| compound | symmetry | system | functional | remark | result | experiment |
|---|---|---|---|---|---|---|
| CuY$_{2}$Si$_{2}$ | C2/m, no. 12 | - | r²SCAN | - | bulk modulus B 98 GPa | - |
| Cu2Al2SeS3 | C2 | (110) surface | r²SCAN | - | surface formation energy 0.57 J/m^2 | - |
| Sn$_{8}$Pd$_{2}$Ni | P$\bar{1}$, no. 2 | - | r²SCAN | - | shortest Ni–Sn distance 2.51 angstrom; shortest Pd–Sn distance 2.68 angstrom | - |
| ordered Hf$_{0.25}$Zr$_{0.75}$Pd$_{3}$ | P4/mmm, no. 123 | - | r²SCAN | - | formation enthalpy -0.83 eV per atom | - |
| Al$_{3}$CuTi$_{2}$ | R$\bar{3}$m, no. 166 | - | r²SCAN+D3(BJ) | - | electronic DOS in a window of about ±0.2 eV centered on the Fermi energy 0.459 states/eV per atom; electron spin polarization in an energy window around E$_{F}$ -37.56 %; highest spin magnetic moment among all atomic sites 0.793 Bohr magnetons | - |
| In2Si2O7 | C2/m | - | r²SCAN | - | hole Fröhlich coupling constant 6.9; Fröhlich α for electrons 1.8 | - |
| SrMnTeO6 | P312 | (11-20) surface, 5.1 Å film | BEEF-vdW | - | net magnetization 0.33 Bohr magnetons per atom | - |
| AlIrFe$_{2}$ | F$\bar{4}$3m, no. 216 | - | r²SCAN | - | λ at the reflectance dip 430 nm; R$_{min}$ at the reflectivity dip 44 % | - |
| NbCaRbS$_{4}$ | P2$_{1}$/m, no. 11 | - | r²SCAN | - | r2SCAN gap without SOC 2.36 eV | - |
| Sr-terminated orthorhombic perovskite-structured SrHfO$_{3}$ (101) with an Ag (001) overlayer | - | - | r²SCAN+rVV10 | - | interface distance d$_{int}$ 2.64 angstrom | - |
| FeCr$_{4}$ | C2/m, no. 12 | - | r²SCAN | - | G 118 GPa; Young's modulus 271 GPa; Poisson's ratio (μ) 0.15; crystal density 7.04 g/cm³; B 129 GPa; universal elastic anisotropy (A$_{U}$) 0.01 | - |
| Rb2FeGeF6 | Immm | - | r²SCAN+U | - | electric field gradient V$_{zz}$ at Rb -0.53 ×10²¹ V/m²; asymmetry parameter η of the Rb EFG tensor 0.03; unsigned quadrupole coupling constant (QCC) of Rb 1.70 MHz; highest pure quadrupole resonance frequency of rubidium 0.851 MHz; electric field gradient V$_{zz}$ at Fe 20.4 ×10²¹ V/m²; asymmetry parameter η of the Fe EFG tensor 0.10 | - |
| PtSrSi$_{2}$ (100) | Cmcm, no. 63 | - | r²SCAN+rVV10 | - | work function Φ 3.89 eV | - |
| ordered Ba$_{0.25}$Sr$_{0.75}$CaSn | Pm, no. 6 | - | PBEsol | - | G$_{VRH}$ 20.07 GPa; VRH Young's modulus 49.66 GPa; highest zone-center phonon frequency of the computed cell 183.6 cm⁻¹; energy relative to the composition-weighted average of BaCaSn and SrCaSn in their Pnma forms 2.220 meV per atom; Poisson's ratio (Voigt–Reuss–Hill average) 0.237; longitudinal sound velocity v$_{l}$ (polycrystalline) 3.744 km s⁻¹ | - |
| AuYSrSi$_{3}$ | Fmmm, no. 69 | - | r²SCAN | - | imaginary part of the dielectric constant due to interband transitions at 0.5 eV 19; imaginary part of the dielectric constant due to interband transitions at 0.75 eV 15; imaginary part of the dielectric constant due to interband transitions at 1 eV 11; imaginary part of the dielectric constant due to interband transitions at 1.25 eV 7.1; imaginary part of the dielectric constant due to interband transitions at 1.5 eV 11; imaginary part of the dielectric constant due to interband transitions at 2 eV 17 | - |
| pyrite-type PdAs$_{2}$ | - | - | r²SCAN | may be too low, without LO-TO splitting | phonon cut-off frequency ν$_{max}$ 279 cm⁻¹ | - |
| CuIrSr | Imma, no. 74 | - | r²SCAN | - | energy width ΔE of the hyperbolic window 0.00 eV; mean imaginary dielectric constant ε₂ due to interband transitions at wavelengths of 800 to 2500 nm 28 | - |
| Cr$_{2}$Ca$_{6}$N$_{6}$H | R$\bar{3}$, no. 148 | - | r²SCAN | - | electric field gradient V$_{zz}$ at H -0.033 ×10²¹ V/m²; asymmetry parameter η of the H EFG tensor 0.38; unsigned quadrupole coupling constant (QCC) of H 0.0023 MHz; highest pure quadrupole resonance frequency of hydrogen 0.002 MHz | - |
| SnGeSe$_{3}$ | P$\bar{3}$1m, no. 162 | - | r²SCAN+rVV10 | - | C$_{33}$ 34.13 GPa; C$_{44}$ 8.36 GPa; Poisson's ratio (Voigt–Reuss–Hill average) 0.303 | - |
| Hg$_{3}$Sr | P6$_{3}$/mmc, no. 194 | point defect V$_\text{Sr}^{0}$, Sr-rich | r²SCAN | - | unrelaxed defect formation energy 2.40 eV | - |
| In4Al2P5As | P3m1 | -1.6% biaxial strain in the (0001) plane | r²SCAN | - | hole effective mass (harmonic mean over directions) 0.276 m_0; strain energy per atom 6.241 meV per atom; avg. in-plane stress (+ = tension) -2.606 GPa | - |
| Bi$_{2}$Ti (101) | Fddd, no. 70 | - | r²SCAN | - | work function Φ 4.17 eV | - |
| cubic SnO$_{2}$ | Pa$\bar{3}$, no. 205 | point defect O$_\text{i}$, at the allowed chemical potentials that minimize its formation energy | r²SCAN with HSE06 band edges | - | defect formation energy with E$_{F}$ halfway between the VBM and CBM 4.37 eV | - |
| Ga$_{2}$Sr$_{4}$O$_{7}$ | P2$_{1}$/c, no. 14 | - | r²SCAN | - | single-crystal elastic constant C46 -1.0 GPa | - |
| Ga$_{4}$InPd | I4/mcm, no. 140 | - | r²SCAN | - | average partial charge on palladium by Bader partitioning -0.85 e; average partial charge on indium by Bader partitioning 0.36 e; average partial charge on gallium by Bader partitioning 0.12 e | - |
| MoV$_{5}$ | P$\bar{3}$m1, no. 164 | (0001)-plane biaxial strain: +1.2% | r²SCAN+D3(BJ)-ATM | - | volume per atom 13.5 Å^3/atom | - |
| α-Ta$_{2}$C | P$\bar{3}$m1, no. 164 | - | r²SCAN | - | formation enthalpy -0.70 eV per atom | formation enthalpy = -51 kcal/mol (298 K) |
| Ag$_{2}$GeS$_{3}$ | Cmc2$_{1}$, no. 36 | n-type carriers | r²SCAN + spin-orbit coupling | - | thermopower at 600 K for a doping level of 1e+18 cm⁻³ -374 μV K⁻¹; thermopower at 600 K for a doping level of 1e+19 cm⁻³ -189 μV K⁻¹; thermopower at 600 K for a doping level of 1e+20 cm⁻³ -63 μV K⁻¹ | - |
| Ca2Pt6SiB | R-3m | - | r²SCAN | - | free-carrier plasma frequency 3.56 eV; RMS Fermi velocity 6.31 ×10⁵ m/s; interconnect figure of merit ρλ 26.0 ×10⁻¹⁶ Ω m²; ω$_{p}$,min 3.43 eV; largest principal plasma frequency 3.83 eV; resistivity scaling figure of merit ρλ for the best axis 24.9 ×10⁻¹⁶ Ω m² | - |
| Mo$_{2}$ZrO$_{8}$ | C2/m, no. 12 | - | r²SCAN+rVV10 with HSE06 band edges | only lower bounds | E$_{C}$ − E$_{F}$ at the n-type dopability limit 0.19 eV | - |
| FrMnAs | P4/nmm | - | r²SCAN+rVV10 | - | Mn spin moment magnitude (with SOC) 4.07 Bohr magnetons | - |
| MgLi$_{2}$SiO$_{4}$ | P2$_{1}$/c, no. 14 | at 300 kelvin | r²SCAN | - | median mean free path (MFP) of heat-conducting phonons 53 nm; median v$_{g}$ of heat-carrying phonons 4.2 km s⁻¹; median phonon lifetime (heat-carrying modes) 13 ps | - |